According to DFT-r2SCAN, SrAuZnGa2 (I-4m2) has a spectral width of the hyperbolic regime of 0.00 eV and an average interband ε₂ between 800 and 2500 nm of 25.

At the DFT-r2SCAN level, Tb6Ni2Ga (Immm) shows a spectral width of the hyperbolic regime of 0.00 eV and an average interband ε₂ between 800 and 2500 nm of 41.

At the DFT-r2SCAN level, Sc2RhPt (P4/mmm) shows a spectral width of the hyperbolic regime of 0.00 eV and an average interband ε₂ between 800 and 2500 nm of 22.

According to DFT-r2SCAN, CaPtP (P-6m2) has a spectral width of the hyperbolic regime of 0.85 eV and an average interband ε₂ between 800 and 2500 nm of 9.6.

According to DFT-r2SCAN, Sr2NiZnGa2 (Ibam) has a spectral width of the hyperbolic regime of 0.00 eV and an average interband ε₂ between 800 and 2500 nm of 26.

At the DFT-r2SCAN level, ScMgAg4 (C2/m) shows a spectral width of the hyperbolic regime of 0.00 eV and an average interband ε₂ between 800 and 2500 nm of 25.

According to DFT-r2SCAN, LaHf2Ir2 (I4/mmm) has a spectral width of the hyperbolic regime of 0.00 eV and an average interband ε₂ between 800 and 2500 nm of 27.

According to DFT-r2SCAN, Co2NiZnC (P4/mmm) has a spectral width of the hyperbolic regime of 0.00 eV and an average interband ε₂ between 800 and 2500 nm of 35.

At the DFT-r2SCAN level, SmNi4Sn2 (I4/mcm) shows a spectral width of the hyperbolic regime of 0.00 eV and an average interband ε₂ between 800 and 2500 nm of 29.

According to DFT-r2SCAN, La3Pd2CuAl3 (P-62m) has a spectral width of the hyperbolic regime of 0.00 eV and an average interband ε₂ between 800 and 2500 nm of 37.

At the DFT-r2SCAN level, La8NiCu2 (C2/m) shows a spectral width of the hyperbolic regime of 0.00 eV and an average interband ε₂ between 800 and 2500 nm of 55.

According to DFT-r2SCAN, Y2Cu2GeSi (P-6m2) has a spectral width of the hyperbolic regime of 0.18 eV and an average interband ε₂ between 800 and 2500 nm of 29.

At the DFT-r2SCAN level, LaPd2CuGa2 (Cmmm) shows a spectral width of the hyperbolic regime of 0.00 eV and an average interband ε₂ between 800 and 2500 nm of 31.

According to r2SCAN+rVV10, Ag5GaTe6 (C2/m) has a spectral width of the hyperbolic regime of 0.00 eV and an average interband ε₂ between 800 and 2500 nm of 41.

At the DFT-r2SCAN level, Y3As2Se (Immm) shows a spectral width of the hyperbolic regime of 0.00 eV and an average interband ε₂ between 800 and 2500 nm of 0.50.

At the DFT-r2SCAN level, MgNi3Al9 (C2/m) shows a spectral width of the hyperbolic regime of 0.00 eV and an average interband ε₂ between 800 and 2500 nm of 68.

At the DFT-r2SCAN level, Ba2AgIn (P4/mmm) shows a spectral width of the hyperbolic regime of 0.00 eV and an average interband ε₂ between 800 and 2500 nm of 33.

At the DFT-r2SCAN level, AgIn4 (I4/m) shows a spectral width of the hyperbolic regime of 0.00 eV and an average interband ε₂ between 800 and 2500 nm of 67.

At the DFT-r2SCAN level, La5Cu2Ga5 (C2/m) shows a spectral width of the hyperbolic regime of 0.00 eV and an average interband ε₂ between 800 and 2500 nm of 42.

At the DFT-r2SCAN level, Sr2Pt2Au (Immm) shows a spectral width of the hyperbolic regime of 0.00 eV and an average interband ε₂ between 800 and 2500 nm of 19.

At the DFT-r2SCAN level, Ni9Ge2Sb (P4/mmm) shows a spectral width of the hyperbolic regime of 0.00 eV and an average interband ε₂ between 800 and 2500 nm of 50.

At the DFT-r2SCAN level, Ca6MgZn (I4/mmm) shows a spectral width of the hyperbolic regime of 0.00 eV and an average interband ε₂ between 800 and 2500 nm of 20.

At the DFT-r2SCAN level, CaCu8Zn4 (I4/mmm) shows a spectral width of the hyperbolic regime of 0.00 eV and an average interband ε₂ between 800 and 2500 nm of 48.

According to DFT-r2SCAN, Ni5AuGa4 (P4/mmm) has a spectral width of the hyperbolic regime of 0.00 eV and an average interband ε₂ between 800 and 2500 nm of 21.

According to DFT-r2SCAN, YAg2 (Imma) has a spectral width of the hyperbolic regime of 0.00 eV and an average interband ε₂ between 800 and 2500 nm of 44.

According to DFT-r2SCAN, Hf4PtZn3 (Pmm2) has a spectral width of the hyperbolic regime of 0.00 eV and an average interband ε₂ between 800 and 2500 nm of 44.

According to DFT-r2SCAN, MgZr3PdPt2In2 (Amm2) has a spectral width of the hyperbolic regime of 0.32 eV and an average interband ε₂ between 800 and 2500 nm of 28.

At the DFT-r2SCAN level, Y2Ge3 (P4/mbm) shows a spectral width of the hyperbolic regime of 0.00 eV and an average interband ε₂ between 800 and 2500 nm of 40.

According to DFT-r2SCAN, CaLa3O4Se3 (Amm2) has a spectral width of the hyperbolic regime of 1.01 eV and an average interband ε₂ between 800 and 2500 nm of 5.9.

According to DFT-r2SCAN, La3Ag9Ga2 (Immm) has a spectral width of the hyperbolic regime of 0.00 eV and an average interband ε₂ between 800 and 2500 nm of 50.

According to DFT-r2SCAN, Y6P2NS3 (C2/m) has a spectral width of the hyperbolic regime of 0.00 eV and an average interband ε₂ between 800 and 2500 nm of 14.

At the DFT-r2SCAN level, RhGaAl4 (I41/amd) shows a spectral width of the hyperbolic regime of 0.00 eV and an average interband ε₂ between 800 and 2500 nm of 31.